compound & symmetry & method & result \\
\hline
MnCu7Zn4 & P-1 & DFT-r2SCAN & intraband plasma frequency 5.02 eV; RMS Fermi velocity 6.73 ×10⁵ m/s; ρ$_0$ × λ 14.3 ×10⁻¹⁶ Ω m²; ħω_p,min 4.32 eV; highest plasma frequency ω$_p$ in any direction 5.48 eV; product of resistivity and electron mean free path along the most favourable axis 12.4 ×10⁻¹⁶ Ω m² \\
Rh$_7$Ti$_4$Ge$_6$ & Im-3m, no. 229 & DFT-r2SCAN & intraband plasma frequency 1.92 eV; RMS Fermi velocity 2.55 ×10⁵ m/s; ρ$_0$ × λ 35.6 ×10⁻¹⁶ Ω m² \\
Sn$_5$Nb$_6$La & R-3m, no. 166 & DFT-r2SCAN & intraband plasma frequency 1.90 eV; RMS Fermi velocity 2.41 ×10⁵ m/s; ρ$_0$ × λ 38.7 ×10⁻¹⁶ Ω m²; ħω_p,min 1.01 eV; highest plasma frequency ω$_p$ in any direction 2.21 eV; product of resistivity and electron mean free path along the most favourable axis 29.2 ×10⁻¹⁶ Ω m² \\
Ga$_5$Pd$_3$La$_2$ & Ibam, no. 72 & DFT-r2SCAN & intraband plasma frequency 2.77 eV; RMS Fermi velocity 3.15 ×10⁵ m/s; ρ$_0$ × λ 22.7 ×10⁻¹⁶ Ω m²; ħω_p,min 2.36 eV; highest plasma frequency ω$_p$ in any direction 3.34 eV; product of resistivity and electron mean free path along the most favourable axis 15.7 ×10⁻¹⁶ Ω m² \\
Rh$_2$PdMnS$_8$ & P2/m, no. 10 & DFT-r2SCAN & intraband plasma frequency 2.62 eV; RMS Fermi velocity 3.03 ×10⁵ m/s; ρ$_0$ × λ 23.4 ×10⁻¹⁶ Ω m²; ħω_p,min 2.32 eV; highest plasma frequency ω$_p$ in any direction 2.92 eV; product of resistivity and electron mean free path along the most favourable axis 19.1 ×10⁻¹⁶ Ω m² \\
Mn2Fe & C2/c & DFT-r2SCAN & intraband plasma frequency 2.93 eV; RMS Fermi velocity 2.63 ×10⁵ m/s; ρ$_0$ × λ 16.4 ×10⁻¹⁶ Ω m²; ħω_p,min 2.61 eV; highest plasma frequency ω$_p$ in any direction 3.16 eV; product of resistivity and electron mean free path along the most favourable axis 13.7 ×10⁻¹⁶ Ω m² \\
Cu$_6$Sr$_2$Ge$_2$P$_3$ & I4/mmm, no. 139 & DFT-r2SCAN & intraband plasma frequency 4.03 eV; RMS Fermi velocity 6.59 ×10⁵ m/s; ρ$_0$ × λ 20.7 ×10⁻¹⁶ Ω m²; ħω_p,min 2.54 eV; highest plasma frequency ω$_p$ in any direction 4.59 eV; product of resistivity and electron mean free path along the most favourable axis 16.3 ×10⁻¹⁶ Ω m² \\
Y2NiIr & Amm2 & DFT-r2SCAN & intraband plasma frequency 3.87 eV; RMS Fermi velocity 4.55 ×10⁵ m/s; ρ$_0$ × λ 15.7 ×10⁻¹⁶ Ω m²; ħω_p,min 3.05 eV; highest plasma frequency ω$_p$ in any direction 4.45 eV; product of resistivity and electron mean free path along the most favourable axis 12.3 ×10⁻¹⁶ Ω m² \\